DFT results

| Formula | Symmetry | Method | Result |
|---|---|---|---|
| NaNbSiO5 | Pna21 | r²SCAN with the gap of HSE06, with independent particles | film k at 193 nm 1.06; index of refraction of the film at 193 nm 2.02 |
| LuYSbS | R3m | r²SCAN, with independent particles | film k at 193 nm 1.86; index of refraction of the film at 193 nm 1.84 |
| 3R-CrCuO2 | - | r²SCAN+U with the gap of HSE06, with independent particles | film k at 193 nm 1.35; index of refraction of the film at 193 nm 2.02 |
| Ca4Ni3In16 | Pmm2 | r²SCAN, with independent particles | film k at 193 nm 1.96; index of refraction of the film at 193 nm 0.62; layer thickness d (OD = 3, λ = 193 nm) 60 nm |
| CTeY2 | P6_3/mmc | r²SCAN, with independent particles | film k at 193 nm 1.87; index of refraction of the film at 193 nm 2.15 |
| AuS | C2/m | r²SCAN with the gap of HSE06, with independent particles | film k at 193 nm 1.81; index of refraction of the film at 193 nm 2.39 |